VSb3(PO4)6 (P1)
functional: r2SCAN+U
S_vib at 50 K: 31 J/(mol K)
S_vib at 100 K: 122 J/(mol K)
S_vib at 200 K: 333 J/(mol K)
S_vib at 298 K: 524 J/(mol K)
S_vib at 600 K: 969 J/(mol K)
S_vib at 1000 K: 1360 J/(mol K)

amorphous As29Ge15S46Te10
functional: r2SCAN+rVV10
remark: a learned potential made the glass
phonon entropy Sph (T = 300 K): 4.21 k_B per atom
zero-point energy: 35.8 meV atom⁻¹